First-principles data

r²SCAN+rVV10 gives SbAt3Br2Cl6 (P-1, no. 2) a band centre from the valence band top (filled shells, Br 4p) of -2.09 eV, an electrons per atom (filled shells, Cl 3p) of 5.4 and a band centre from the valence band top (filled shells, Cl 3p) of -2.92 eV.

r²SCAN+rVV10 predicts that AcBrCl2 (Pm, no. 6) has a band centre from the valence band top (filled shells, Cl 3p) of -1.65 eV.

r²SCAN+rVV10 gives Ag2In2Te3S (C2, no. 5) a band centre from the valence band top (filled shells, Te 5s) of -11.14 eV, an electrons per atom (filled shells, Te 5p) of 4.5, a band centre from the valence band top (filled shells, Te 5p) of -2.52 eV, an electrons per atom (filled shells, S 3p) of 4.8 and a band centre from the valence band top (filled shells, S 3p) of -3.44 eV.

r²SCAN+rVV10 gives TlBaVSe4 (P2_1/m, no. 11) a band centre from the valence band top (filled shells, V 3d) of -2.18 eV, an electrons per atom (filled shells, Se 4p) of 4.7 and a band centre from the valence band top (filled shells, Se 4p) of -1.90 eV.

r²SCAN+rVV10 predicts that C16H22STi (P-1, no. 2) has a band centre from the valence band top (filled shells, S 3p) of -1.97 eV.

r²SCAN+rVV10 predicts that Ba3SnI8 (C222, no. 21) has a band centre from the valence band top (filled shells, I 5p) of -1.55 eV.

r²SCAN+rVV10 predicts that KLiIn2I8 (P-3) has a band centre from the valence band top (filled shells, I 5p) of -1.29 eV.

r²SCAN+rVV10 gives NaLi2CeBi2 (P-3m1, no. 164) a band centre from the valence band top (filled shells, Bi 6p) of -1.83 eV.

r²SCAN+rVV10 gives Li2CaThTe4 (P2/m) a band centre from the valence band top (filled shells, Te 5p) of -1.66 eV.

r²SCAN+rVV10 predicts that Tl3PmY2S6 (C2/m, no. 12) has a band centre from the valence band top (filled shells, S 3p) of -2.55 eV.

r²SCAN+U+rVV10 predicts that SrPbMn2Cl8 (I-4m2) has a band centre from the valence band top (filled shells, Cl 3p) of -2.10 eV.

r²SCAN+rVV10 predicts that IrSbSe4 (C2/m) has a band centre from the valence band top (filled shells, Se 4p) of -3.19 eV.

r²SCAN+rVV10 predicts that NiCoP2S6 (C2) has a band centre from the valence band top (filled shells, S 3p) of -3.24 eV.

r²SCAN+rVV10 gives CdGa2TeSe3 (P1) a band centre from the valence band top (filled shells, Te 5s) of -10.47 eV, an electrons per atom (filled shells, Te 5p) of 4.4, a band centre from the valence band top (filled shells, Te 5p) of -1.87 eV, an electrons per atom (filled shells, Se 4p) of 4.6 and a band centre from the valence band top (filled shells, Se 4p) of -2.38 eV.